First-principles data

With r2SCAN meta-GGA, we obtain for moskvinite-(Y) (KNa2YSi6O15) (at T = 300 K) a median group velocity of heat-carrying phonons of 3.0 km s⁻¹.
With r2SCAN meta-GGA, we obtain for PrBi2O4Br (P4/mmm) (at T = 300 K) a median phonon group velocity (heat-carrying modes, κ_max direction) of 1.8 km s⁻¹ and a κ-weighted median phonon lifetime for transport along the most conductive direction of 14 ps.
Calculations on CrP2S6 (R3) (at T = 300 K) with r²SCAN+rVV10 yield a median vg (heat carriers, lowest-κ direction) of 1.6 km s⁻¹ and a median phonon scattering time for heat-carrying modes in the direction of poorest heat conduction of 30 ps.
Calculations on the barium magnesium antimonide BaMg2Sb2 (I4/mmm) (at T = 600 K) with r²SCAN+rVV10 yield a median vg (heat carriers, lowest-κ direction) of 1.5 km s⁻¹ and a median phonon scattering time for heat-carrying modes in the direction of poorest heat conduction of 4.6 ps.
With r²SCAN+rVV10, we obtain for stibnite Sb2S3 (at T = 300 K) a median phonon group velocity (heat-carrying modes, κ_max direction) of 1.7 km s⁻¹ and a κ-weighted median phonon lifetime for transport along the most conductive direction of 5.4 ps.
With r²SCAN+rVV10, we obtain for CrSe2 (R3m) (at 300 K) a median phonon group velocity (heat-carrying modes, κ_max direction) of 2.3 km s⁻¹ and a κ-weighted median phonon lifetime for transport along the most conductive direction of 27 ps.
Calculations on NbS2Br2 (P-1) (at T = 300 K) with r²SCAN+rVV10 yield a median phonon group velocity (heat-carrying modes, κ_max direction) of 2.2 km s⁻¹ and a κ-weighted median phonon lifetime for transport along the most conductive direction of 15 ps.
Calculations on GaAl2Te3 (C2/m) (at 600 K) with r²SCAN+rVV10 yield a median phonon group velocity (heat-carrying modes, κ_max direction) of 1.4 km s⁻¹ and a κ-weighted median phonon lifetime for transport along the most conductive direction of 13 ps.
Calculations on InGeTe3 (R-3) (at T = 300 K) with r²SCAN+rVV10 yield a median phonon group velocity (heat-carrying modes, κ_max direction) of 1.5 km s⁻¹ and a κ-weighted median phonon lifetime for transport along the most conductive direction of 15 ps.
Calculations on the aluminum tungsten oxide AlWO4 (C2/m) (at T = 300 K) with r²SCAN+U yield a median phonon group velocity (heat-carrying modes, κ_max direction) of 3.4 km s⁻¹ and a κ-weighted median phonon lifetime for transport along the most conductive direction of 15 ps.
Calculations on the cobalt platinum oxide CoPt2O6 (P-31m) (at T = 600 K) with r²SCAN+U yield a median phonon group velocity (heat-carrying modes, κ_max direction) of 1.9 km s⁻¹ and a κ-weighted median phonon lifetime for transport along the most conductive direction of 9.7 ps.
With r²SCAN+rVV10, we obtain for the iridium bromide IrBr3 (C2/m) (at T = 300 K) a median phonon group velocity (heat-carrying modes, κ_max direction) of 1.6 km s⁻¹ and a κ-weighted median phonon lifetime for transport along the most conductive direction of 25 ps.
With r2SCAN meta-GGA, we obtain for LiBa2B5O10 (P2_1/m) (at T = 600 K) a median vg (heat carriers, lowest-κ direction) of 1.6 km s⁻¹ and a median phonon scattering time for heat-carrying modes in the direction of poorest heat conduction of 3.4 ps.
Calculations on SrMn2P2 (I4/mmm) (at 600 K) with r2SCAN meta-GGA yield a median vg (heat carriers, lowest-κ direction) of 1.9 km s⁻¹ and a median phonon scattering time for heat-carrying modes in the direction of poorest heat conduction of 5.0 ps.
Calculations on BaRu6O12 (P4/n) (at 600 K) with r2SCAN meta-GGA yield a median vg (heat carriers, lowest-κ direction) of 2.0 km s⁻¹ and a median phonon scattering time for heat-carrying modes in the direction of poorest heat conduction of 12 ps.
Calculations on the rubidium chromium sulfide RbCr3S5 (C2/m) (at T = 600 K) with r2SCAN meta-GGA yield a median vg (heat carriers, lowest-κ direction) of 1.8 km s⁻¹ and a median phonon scattering time for heat-carrying modes in the direction of poorest heat conduction of 12 ps.
Calculations on the copper gold indium sulfide CuAuIn2S4 (Fmm2) (at T = 300 K) with r2SCAN meta-GGA yield a median phonon group velocity (heat-carrying modes, κ_max direction) of 1.6 km s⁻¹ and a κ-weighted median phonon lifetime for transport along the most conductive direction of 14 ps.
Calculations on the aluminum telluride Al2Te5 (C2/m) (at T = 300 K) with r²SCAN+rVV10 yield a median vg (heat carriers, lowest-κ direction) of 0.86 km s⁻¹ and a median phonon scattering time for heat-carrying modes in the direction of poorest heat conduction of 38 ps.
Calculations on the scandium telluride Sc2Te3 (P2_1/m) (at T = 300 K) with r²SCAN+rVV10 yield a median phonon group velocity (heat-carrying modes, κ_max direction) of 1.4 km s⁻¹ and a κ-weighted median phonon lifetime for transport along the most conductive direction of 18 ps.
Calculations on alpha-BaB2O4 (at T = 300 K) with r2SCAN meta-GGA yield a median group velocity of heat-carrying phonons of 2.2 km s⁻¹.
Calculations on MgCN2 (P63/mmc) (at 600 K) with r2SCAN meta-GGA yield a median group velocity of heat-carrying phonons of 4.6 km s⁻¹.
With r²SCAN+U, we obtain for BaMnO2Br (Cmcm) (at T = 600 K) a median phonon group velocity (heat-carrying modes, κ_max direction) of 3.0 km s⁻¹ and a κ-weighted median phonon lifetime for transport along the most conductive direction of 0.90 ps.